Compound	Symmetry	Theory	Result
trigonal K$_{3}$V(PO$_{4}$)$_{2}$	P$\bar{3}$m1, No. 164	r²SCAN+U	unit-cell volume 188.7 Å³; number of formula units Z 1
AgCd(NO2)3	R3	r²SCAN	unit-cell volume (hexagonal axes) 498.0 Å³; number of atoms in the cell 33
RbSeO2F	P21/m	PBEsol	unit-cell volume 197.3 Å³; number of atoms in the cell 10
orthorhombic Y$_{2}$Ru$_{2}$Al	Immm, No. 71	r²SCAN	unit-cell volume 200.4 Å³; number of formula units Z 2
Bi3Te2S2	C2/m	r²SCAN	unit-cell volume 471.4 Å³; number of atoms in the cell 14
Ga5PAs4	R3m	PBEsol	unit-cell volume (hexagonal axes) 664.0 Å³; number of formula units Z 3
rocksalt HoS	-	PBE	unit-cell volume 173.5 Å³; number of formula units Z 4
hexagonal Ba$_{2}$PtCuSb$_{2}$	P$\bar{6}$m2, No. 187	PBEsol	unit-cell volume (Z = 1) 171.3 Å³
monoclinic RbGaP	C2/m, No. 12	r²SCAN	unit-cell volume (12 atoms) 306.8 Å³; volume per atom 25.57 Å³
monoclinic Mg$_{5}$In$_{2}$	C2/m, No. 12	PBEsol	unit-cell volume (28 atoms) 634.2 Å³
CaPd3Al2	P6/mmm	HSEsol	unit-cell volume 104.2 Å³; number of atoms in the cell 6; volume per atom 17.36 Å³
rhombohedral Ca$_{4}$Ag$_{2}$Zn	R$\bar{3}$m, No. 166	r²SCAN	unit-cell volume (hexagonal axes) 590.3 Å³; number of atoms in the cell 21